Within DFT (r2SCAN), cubic Mg3AuN (Pm-3m) is found to have a conventional cell volume (5 atoms) of 75.75 Å³.
monoclinic TaRh (P21/m) was studied in DFT (PBEsol), where its conventional cell volume equals 62.16 Å³, its number of formula units Z equals 2 and its volume per atom equals 15.54 Å³.
Within DFT (r2SCAN), cubic SiTe2 (Fd-3m) is found to have a conventional cell volume of 1321 Å³, a number of formula units Z of 16 and a volume per atom of 27.52 Å³.
Within SevenNet-l3i5 (machine-learned potential), thortveitite-type In2Ge2O7 (C2/m) is found to have a conventional cell volume of 296.8 Å³ and a number of atoms in the cell of 22.